Calculated properties

* NbTe2Br2 in P-1: r2SCAN+D3(BJ) volume of the unit cell 295.0 Å³, number of atoms in the cell 10
* W4S5Se3 in P3m1: CHGNet 0.3.0+D3(BJ) (machine-learned potential) volume of the unit cell 221.9 Å³, number of formula units Z 1, volume per atom 18.49 Å³